First-principles data

## KNiAl2(PO4)3·2H2O (C2/c)
r²SCAN+U results
conventional cell volume: 1091 Å³
number of atoms in the cell: 100

## MnInO(AsO4) (Pnnm)
r²SCAN+U+rVV10 results
conventional cell volume (32 atoms): 471.0 Å³

## Cd2MgS3 (Cmc2_1)
r2SCAN results
conventional cell volume: 586.3 Å³
number of atoms in the cell: 24
volume per atom: 24.43 Å³

## V15LaF48 (P-1)
r²SCAN+U results
conventional cell volume (Z = 1): 824.3 Å³

## Ba2Sn4Te5Se (P-3m1)
r²SCAN+rVV10 results
conventional cell volume (12 atoms): 412.2 Å³
volume per atom: 34.35 Å³

## Ge2Sn (I4_1/amd)
PBEsol results
conventional cell volume: 319.5 Å³
number of formula units Z: 4
volume per atom: 26.63 Å³

## Sc5Si3 (P6_3/mcm)
PET-OMat (a learned potential that was trained on PBE), at its own relaxed structure and not DFT's results
conventional cell volume: 314.4 Å³
number of atoms in the cell: 16

## CaSr2BN3 (P4/mmm)
PET-OMAD-S (machine-learned potential) results
conventional cell volume (Z = 1): 112.7 Å³
volume per atom: 16.10 Å³

## Ti3Al2O (P4132)
r2SCAN results
conventional cell volume (24 atoms): 326.4 Å³
volume per atom: 13.60 Å³

## Mg2BaSb2 (I4/mmm)
PET-OMat-S+D3(BJ) (machine-learned potential) results
conventional cell volume: 297.8 Å³
number of atoms in the cell: 10
volume per atom: 29.78 Å³

## DyK3As2S8 (C2/c)
HSE06+D3 results
conventional cell volume: 1427 Å³
number of formula units Z: 4
volume per atom: 25.48 Å³

## Ca3Fe2Si4O14 (C2/c)
r²SCAN+U results
conventional cell volume (92 atoms): 1086 Å³